Simulation summary

r2SCAN meta-GGA run on ScHf2Fe4Ge4 (Immm) finished: energy above the convex hull = 33 meV/atom, cohesive energy = 5.09 eV per atom, electronic DOS g(EF) = 0.44 per eV per atom, γ_band = 11.6 mJ/(mol K²), mass density = 8.93 g/cc, formation enthalpy with spin-orbit coupling = -0.457 eV per atom
r2SCAN+rVV10 run on BaLa5Sb6 (C2/m) finished: energy above the convex hull = 56 meV/atom, cohesive energy = 4.76 eV per atom, electronic DOS g(EF) = 0.48 per eV per atom, γ_band = 13.4 mJ/(mol K²), mass density = 6.00 g/cc, formation enthalpy with spin-orbit coupling = -1.426 eV per atom
r2SCAN meta-GGA run on MnVS3 (P2_1/m) finished: energy above the convex hull = 39 meV/atom, cohesive energy = 4.39 eV per atom, electronic DOS g(EF) = 0.34 per eV per atom, γ_band = 3.95 mJ/(mol K²), mass density = 3.82 g/cc
r2SCAN meta-GGA run on Y5Bi (Cmmm) finished: energy above the convex hull = 130 meV/atom, cohesive energy = 4.07 eV per atom, electronic DOS g(EF) = 0.84 per eV per atom, γ_band = 11.82 mJ/(mol K²), mass density = 5.82 g/cc, formation enthalpy with spin-orbit coupling = -0.236 eV per atom
r2SCAN meta-GGA run on Zr2BiSb2 (P4/mbm) finished: energy above the convex hull = 98 meV/atom, cohesive energy = 4.30 eV per atom, electronic DOS g(EF) = 0.48 per eV per atom, γ_band = 5.65 mJ/(mol K²), mass density = 8.53 g/cc, formation enthalpy with spin-orbit coupling = -0.560 eV per atom
r2SCAN meta-GGA run on Mg2ZnAl (Cm) finished: energy above the convex hull = 81 meV/atom, cohesive energy = 2.11 eV per atom, electronic DOS g(EF) = 0.37 per eV per atom, γ_band = 3.44 mJ/(mol K²), mass density = 3.16 g/cc
r2SCAN meta-GGA run on Ni15ZnSn4 (P4/mmm) finished: energy above the convex hull = 14 meV/atom, cohesive energy = 4.33 eV per atom, electronic DOS g(EF) = 0.62 per eV per atom, γ_band = 29.0 mJ/(mol K²), mass density = 9.63 g/cc, formation enthalpy with spin-orbit coupling = -0.119 eV per atom
r2SCAN meta-GGA run on VCr2B6 (P6/mmm) finished: energy above the convex hull = 0.0 meV/atom, cohesive energy = 5.91 eV per atom, electronic DOS g(EF) = 0.27 per eV per atom, γ_band = 5.76 mJ/(mol K²), mass density = 5.20 g/cc
r2SCAN+rVV10 run on Sr8RhCu2 (C2/m) finished: energy above the convex hull = 85 meV/atom, cohesive energy = 2.71 eV per atom, electronic DOS g(EF) = 0.57 per eV per atom, γ_band = 14.9 mJ/(mol K²), mass density = 3.35 g/cc
r2SCAN meta-GGA run on Ag13Al2 (P-1) finished: energy above the convex hull = 21 meV/atom, cohesive energy = 2.99 eV per atom, electronic DOS g(EF) = 0.26 per eV per atom, γ_band = 9.2 mJ/(mol K²), mass density = 9.50 g/cc
r2SCAN+U run on BiNiO3 (R3) finished: energy above the convex hull = 75 meV/atom, electronic DOS g(EF) = 0.15 per eV per atom, γ_band = 1.80 mJ/(mol K²), mass density = 9.05 g/cc, formation enthalpy with spin-orbit coupling = -1.043 eV per atom
r2SCAN+U run on Ca3GdTi4O12 (Pm) finished: energy above the convex hull = 0.0 meV/atom, electronic DOS g(EF) = 0.16 per eV per atom, γ_band = 7.4 mJ/(mol K²), mass density = 4.85 g/cc